Calculated properties

1. PaPb3Na2Se6 (space group C2/m, no. 12): r²SCAN+rVV10 magnetic moment 1.00 μB/formula unit
2. Ga4PdO8 (space group C2/m, no. 12): r²SCAN total magnetic moment per formula unit 0.00 μB
3. Na2Mg(CO3)2 (space group R-3): r²SCAN+rVV10 total magnetic moment per formula unit 0.00 μB
4. Ca6Sn2O (space group Fm-3m): r²SCAN+rVV10 magnetic moment 0.00 μB per formula unit
5. AuAgSe2 (space group P2_1/c, no. 14): r²SCAN total spin moment 0.00 μB/formula unit
6. CdAs2P2 (space group P2_1/c, no. 14): r²SCAN net magnetic moment per f.u. 0.00 μ_B
7. Re2BiO6 (space group C2/c, no. 15): r²SCAN magnetic moment per formula unit 0.00 μB
8. Be2CdKF8 (space group C2/m, no. 12): r²SCAN net magnetic moment per f.u. 1.00 μ_B